Crystal; Symmetry; Method; Result
rhombohedral CdGaAsSe; R3m, no. 160; r2SCAN+rVV10; "unit cell volume (hexagonal axes) 301.8 Å³; number of formula units Z 3"
orthorhombic Gd₃Zn₂Si₃; Cmcm, no. 63; PBE+U; "unit cell volume 650.9 Å³; number of atoms in the cell 32"
rhombohedral In₂NP; R3m, no. 160; r2SCAN+SOC; "unit cell volume (hexagonal axes) 487.5 Å³; number of atoms in the cell 24"
Ca5(PO4)3F; P63/m; optB88-vdW; "unit cell volume (42 atoms) 525.0 Å³; volume per atom 12.50 Å³"
InTl2; I4/mmm; rMS-RPBEl; "unit cell volume 173.3 Å³; number of formula units Z 2"
monoclinic Sc₆SbP₂Se₃; C2/m, no. 12; r2SCAN; "unit cell volume 498.2 Å³; number of formula units Z 2"
orthorhombic ScTi₂VC₃N; Amm2, no. 38; r2SCAN; unit cell volume (Z = 2) 161.8 Å³
BaPbHgO2Cl2; Cm; HSE06; "unit cell volume 335.4 Å³; number of atoms in the cell 14; volume per atom 23.96 Å³"
monoclinic HfZr₂PtTe₈; P2/m, no. 10; rev-vdW-DF2; unit cell volume (12 atoms) 345.4 Å³
tetragonal BeZnSn₂As₄; I4̄, no. 82; r2SCAN; "unit cell volume (Z = 2) 379.4 Å³; volume per atom 23.71 Å³"
trigonal MgCdZn₂O₄; P3m1, no. 156; MACE-MPA-0 (machine-learned potential); "unit cell volume 107.3 Å³; number of atoms in the cell 8; volume per atom 13.41 Å³"
monoclinic PdPt₂Co₃O₆; C2/m, no. 12; SevenNet-0 (machine-learned potential); "unit cell volume 280.8 Å³; number of formula units Z 2"
In3GaSb4; Cm; MACE-MPA-0 (machine-learned potential); "unit cell volume 551.1 Å³; number of formula units Z 2"
cubic Hf₁₅ReC₁₆; Im3̄m, no. 229; r2SCAN; "unit cell volume 785.9 Å³; number of formula units Z 2"
trigonal Ba₂SrS₃; P3̄m1, no. 164; PBEsol+D3(BJ); "unit cell volume 174.8 Å³; number of formula units Z 1"
rhombohedral NaGeCl₃; R3c, no. 161; mBEEF; "unit cell volume (hexagonal axes) 913.5 Å³; number of atoms in the cell 30"
SiBO3; R-3c; PBE; "unit cell volume (hexagonal axes, Z = 6) 272.1 Å³; volume per atom 9.070 Å³"
tetragonal Sc₆ZnGeN₈; P4̄2m, no. 111; PBEsol; "unit cell volume 216.1 Å³; number of formula units Z 1"
orthorhombic VRh₂Ir; Ama2, no. 40; PBEsol; unit cell volume (Z = 4) 213.5 Å³
orthorhombic DyMnSi; Cmcm, no. 63; r2SCAN; "unit cell volume 242.8 Å³; number of formula units Z 4; volume per atom 20.23 Å³"
orthorhombic Pt₃S₂; Cmmm, no. 65; r2SCAN+rVV10; "unit cell volume 175.5 Å³; number of atoms in the cell 10; volume per atom 17.55 Å³"
orthorhombic Ag₂PbS₂Te; Imm2, no. 44; r2SCAN; "unit cell volume (12 atoms) 337.6 Å³; volume per atom 28.13 Å³"
BC8 Si; -; HSE06; "unit cell volume 289.6 Å³; number of atoms in the cell 16; volume per atom 18.10 Å³"
hcp Ni; P63/mmc; rMS-RPBEl; unit cell volume (2 atoms) 21.17 Å³